Simulation summary

With r2SCAN shifted to the HSE06 gap, we obtain for CaMg2TeO6 (R3) a refractive index for 589 nm light polarised normal to the c axis of 1.81 and a refractive index along the c axis at 589 nm of 1.79. With r2SCAN+rVV10 shifted to the HSE06 gap, we obtain for PmGdO2I2 (P4mm) a refractive index for 589 nm light polarised normal to the c axis of 2.21 and a refractive index along the c axis at 589 nm of 2.10. With r2SCAN shifted to the HSE06 gap, we obtain for CaSiP2 (P4_12_12) a refractive index for 589 nm light polarised normal to the c axis of 3.29 and a refractive index along the c axis at 589 nm of 3.26. Calculations on CaSn3Br8 (R-3m) with r2SCAN+rVV10 shifted to the HSE06 gap yield a refractive index for 589 nm light polarised normal to the c axis of 2.34 and a refractive index along the c axis at 589 nm of 2.24. Calculations on CsMnFe2Br8 (Cm) with r2SCAN+U+rVV10 shifted to the HSE06 gap yield a 589 nm refractive index for polarization 18° off the c-axis of 2.01, an index of refraction along b at a wavelength of 589 nm of 2.07 and a principal refractive index at 589 nm (29° from a) of 2.16. With r2SCAN+rVV10 shifted to the HSE06 gap, we obtain for Ba8Sb4OF2 (I4/mmm) a refractive index for 589 nm light polarised normal to the c axis of 3.08 and a refractive index along the c axis at 589 nm of 3.14. Calculations on BiCdBr (Cm) with r2SCAN+rVV10 shifted to the HSE06 gap yield a refractive index at 589 nm nearly normal to the ab plane of 3.15, an index of refraction along b at a wavelength of 589 nm of 3.38 and a principal refractive index at 589 nm (8° from a) of 3.85. Calculations on Tl2CuNpCl8 (P2/m) with r2SCAN+rVV10 shifted to the HSE06 gap yield a 589 nm refractive index for polarization 39° off the c-axis of 2.11, an index of refraction along b at a wavelength of 589 nm of 2.19 and a principal refractive index at 589 nm (41° from a) of 2.41. With r2SCAN shifted to the HSE06 gap, we obtain for Li2DyNpO6 (R-3) a refractive index for 589 nm light polarised normal to the c axis of 2.17 and a refractive index along the c axis at 589 nm of 2.13. Calculations on Ag2BAsS4 (Pmn2_1) with r2SCAN shifted to the HSE06 gap yield an a-axis refractive index at 589 nm of 4.55, an index of refraction along b at a wavelength of 589 nm of 2.85 and a refractive index along the c axis at 589 nm of 3.27. Calculations on Yb(H2SO4)2(HSO4)2 (P-1) with r2SCAN+rVV10 shifted to the HSE06 gap yield a 589 nm refractive index for polarization 50° off the c-axis of 1.51, a real part of the refractive index at 589 nm with the electric field 10° off the b axis of 1.55 and a principal refractive index at 589 nm (33° from a) of 1.58. With r2SCAN+rVV10 shifted to the HSE06 gap, we obtain for (NH4)2HPO4 (P2_1/c) a 589 nm refractive index for polarization 38° off the c-axis of 1.52, a principal refractive index at 589 nm (18° from a) of 1.53 and an index of refraction along b at a wavelength of 589 nm of 1.54. In experiments on it, the refractive index is 1.53 (monoclinic, at 589 nm). With r2SCAN+rVV10 shifted to the HSE06 gap, we obtain for NaIn4I5 (I4/m) a refractive index for 589 nm light polarised normal to the c axis of 2.91 and a refractive index along the c axis at 589 nm of 3.12. With r2SCAN+U shifted to the HSE06 gap, we obtain for Na3Sr2WO6 (C2/m) an index of refraction along b at a wavelength of 589 nm of 1.92, a principal refractive index at 589 nm (33° from a) of 1.94 and a 589 nm refractive index for polarization 13° off the c-axis of 1.95. With r2SCAN shifted to the HSE06 gap, we obtain for neodymium pentaphosphate (NdP5O14) (P2_1/c) a 589 nm refractive index for polarization 33° off the c-axis of 1.61, a principal refractive index at 589 nm (32° from a) of 1.61 and an index of refraction along b at a wavelength of 589 nm of 1.63. In the lab, it shows a refractive index of 1.62 (single crystal). With r2SCAN shifted to the HSE06 gap, we obtain for Er(SeO3)F (P2_1/c) a 589 nm refractive index for polarization 21° off the c-axis of 1.79, an index of refraction along b at a wavelength of 589 nm of 1.88 and a principal refractive index at 589 nm (13° from a) of 1.96.